r2SCAN+rVV10 shifted to the HSE06 gap predicts that Rb3LaSm2Te6 in C2/m has a n(589 nm, E ⊥ ab) of 2.57, a refractive index at 589 nm for light polarized along b of 2.85 and a refractive index n along [100] at λ = 589 nm of 2.85. r2SCAN shifted to the HSE06 gap gives CuRb4Ge2O7 in P-1 an index of refraction at 31° to the b-axis for a wavelength of 589 nm of 1.59, a refractive index at 589 nm for light polarized at 23° to a of 1.60 and an index of refraction at 589 nm for light polarized 43° from the c-axis of 1.67. r2SCAN shifted to the HSE06 gap+SOC gives Li2SeI6 in R-3 an ordinary refractive index at 589 nm of 4.24 and a refractive index n in the crystallographic c direction at λ = 589 nm of 4.09. r2SCAN+rVV10 shifted to the HSE06 gap predicts that ScGdCCl2 in P3m1 has an ordinary refractive index at 589 nm of 3.01 and a refractive index n in the crystallographic c direction at λ = 589 nm of 2.72. r2SCAN+rVV10 shifted to the HSE06 gap predicts that FrNa2AsS4 in I-42m has an ordinary refractive index at 589 nm of 2.04 and a refractive index n in the crystallographic c direction at λ = 589 nm of 2.02. r2SCAN+rVV10 shifted to the HSE06 gap gives TlCu2TeCl8 in P-1 an index of refraction at 589 nm for light polarized 47° from the c-axis of 2.30, an index of refraction at 31° to the b-axis for a wavelength of 589 nm of 2.35 and a refractive index at 589 nm for light polarized at 32° to a of 2.82. r2SCAN shifted to the HSE06 gap gives K2PtN3O6Cl3 in P2_1/m a refractive index at 589 nm for light polarized along b of 1.94, a refractive index at 589 nm for light polarized at 23° to a of 1.95 and an index of refraction at 589 nm for light polarized 12° from the c-axis of 2.09. When K2PtN3O6Cl3 (phase not stated) is measured, the refractive index is 1.72 (single crystal, least principal value, isomer with one NO2-Cl trans pair). r2SCAN shifted to the HSE06 gap predicts that CaSb10O10S6 in C2/c has a refractive index at 589 nm nearly normal to the bc plane of 2.62, a refractive index at 589 nm for light polarized along b of 2.65 and an index of refraction at 589 nm for light polarized 6° from the c-axis of 2.82.